DFT results

crystal & space group & functional & hole mass (at 15° from c) [m_e] & hole mass (at 15° from the normal to the bc plane) [m_e] & hole mass (along b) [m_e] \\
\hline
Rb2Na3I5 & C2/m & r2SCAN+rVV10 & 0.79 & 3.4 & 8.2 \\